Computed values

| Formula | Space group | Functional | Result |
|---|---|---|---|
| IrSbTe | Pmn21, orthorhombic | r2SCAN meta-GGA | conventional cell volume (Z = 2) 139.4 Å³ |
| La2O | P-3m1 | r2SCAN meta-GGA | volume of the conventional unit cell 76.32 Å³; number of formula units Z 1 |
| Ba2Mn2Al5In | I4/mmm | r2SCAN meta-GGA | unit cell volume 447.0 Å³; number of formula units Z 2; volume per atom 22.35 Å³ |
| cesium nickel selenide CsNi2Se2 | I4/mmm, tetragonal | GGA-PBE | unit cell volume 234.0 Å³; number of formula units Z 2 |
| Pt-Al compound Pt2Al3 | P-3m1, trigonal | BLYP | unit cell volume 84.55 Å³; number of atoms in the cell 5 |
| Mn-Fe-Co-Pt compound MnFe2CoPt8 | Pmm2, orthorhombic | MACE-MPA-0 (machine-learned potential) | cell volume (12 atoms) 176.6 Å³ |
| Cs2Ag2Br5I | Fmm2 | GGA-PBE | unit cell volume 1470 Å³; number of atoms in the cell 40 |
| BaAu2P4 | I4/mmm | MACE-MPA-0 (machine-learned potential) | unit cell volume (14 atoms) 317.2 Å³ |
| vacancy-ordered double perovskite rubidium hexachlorotellurate | Fm-3m, cubic | SCAN | volume of the conventional unit cell (Z = 4) 1068 Å³; volume per atom 29.65 Å³ |
| vanadium ruthenium arsenide VRuAs | Pnma, orthorhombic | r2SCAN meta-GGA | unit cell volume (12 atoms) 175.2 Å³ |
| L12 scandium trialuminide | - | GGA-PBEsol | unit cell volume (4 atoms) 67.34 Å³; volume per atom 16.83 Å³ |
| rhodium gold germanide Rh2AuGe | Fm-3m, cubic | r2SCAN meta-GGA | volume of the conventional unit cell 237.5 Å³; number of atoms in the cell 16 |
| rhombohedral antimony selenide | R-3m, rhombohedral | r2SCAN+rVV10 | volume of the conventional unit cell (hexagonal axes, 15 atoms) 407.7 Å³ |
| zinc gallium aluminum telluride ZnGaAlTe4 | I-4, tetragonal | r2SCAN meta-GGA | cell volume V 433.0 Å³; number of formula units Z 2 |
| zirconium niobium boride ZrNbB4 | P6/mmm, hexagonal | DFT-LDA | cell volume (Z = 1) 55.99 Å³ |
| Li8Al4Te | R-3m | GGA-PBE | cell volume V (hexagonal axes) 664.2 Å³; number of atoms in the cell 39 |
| Ta-W compound Ta5W | Cmmm, orthorhombic | r2SCAN+SOC | unit-cell volume (12 atoms) 211.6 Å³ |
| Ba2In2AgAuSe2Te4 | Amm2, orthorhombic | PET-OMAD-S (machine-learned potential) | volume of the unit cell 681.2 Å³; number of formula units Z 2 |
| Ni-Au-In compound Ni2AuIn2 | P3m1, trigonal | r2SCAN+SOC | unit cell volume (5 atoms) 83.97 Å³; volume per atom 16.79 Å³ |
| ordered Na0.8Li0.2F | Immm, orthorhombic | r2SCAN meta-GGA | unit cell volume (20 atoms) 227.0 Å³ |
| CaMg2Be2Mo2N6 | P-3m1, trigonal | r2SCAN meta-GGA | volume of the conventional unit cell 121.3 Å³; number of atoms in the cell 13 |
| RbTcF6 | Fm-3m | r2SCAN meta-GGA | unit cell volume (32 atoms) 818.6 Å³; volume per atom 25.58 Å³ |
| barium molybdenum selenide BaMoSe4 | I41/a, tetragonal | PET-MAD-S 1.6 (machine-learned potential) | unit cell volume 772.2 Å³; number of atoms in the cell 24; volume per atom 32.18 Å³ |
| omega-phase titanium | - | r2SCAN meta-GGA | unit cell volume (3 atoms) 51.04 Å³ |